Calculated properties

Sb2F13 (P-1) | r²SCAN+rVV10 | elastic stiffness C11 27.2 GPa | elastic stiffness C12 5.7 GPa | elastic stiffness C13 10.1 GPa | elastic stiffness C22 22.0 GPa | elastic stiffness C23 11.5 GPa | elastic stiffness C33 30.9 GPa